Simulation summary

[r2SCAN+U] Bi2ZnFeO6 [R3]: vibrational entropy (50 K) = 24 J/(mol K), vibrational entropy (100 K) = 72 J/(mol K), vibrational entropy (200 K) = 170 J/(mol K), vibrational entropy (298 K) = 247 J/(mol K), vibrational entropy (600 K) = 406 J/(mol K), vibrational entropy (1000 K) = 530 J/(mol K)
[r2SCAN] bcc Fe [#229]: energy above hull = 0.0 meV/atom, cohesive energy = 4.66 eV/atom, states at Fermi level = 0.73 per eV per atom, unenhanced Sommerfeld coefficient = 1.72 mJ/(mol K²), density = 7.88 g/cm³ [lab value: cohesive energy 416.3 kJ/mol (enthalpy of atomization), Sommerfeld coefficient 5.02 mJ/(mol K²) (α, low-temperature heat capacity), density 7.85 g/cm³ (α, bcc, 293 K)]
[r2SCAN+rVV10] a-Si22.9Mg10.9Zr3.1Y1.9O52N9.2 (remark: a learned potential made the glass): vibrational entropy at 300 K = 1.77 k_B per atom, zero-point energy = 93.1 meV/atom
[r2SCAN] La(SeO4)F [#12]: isochoric heat capacity (50 K) = 35.7 J/(mol K), isochoric heat capacity (100 K) = 72.1 J/(mol K), isochoric heat capacity (200 K) = 113.4 J/(mol K), isochoric heat capacity (298 K) = 134.4 J/(mol K), isochoric heat capacity (600 K) = 160.3 J/(mol K), isochoric heat capacity (1000 K) = 168.7 J/(mol K)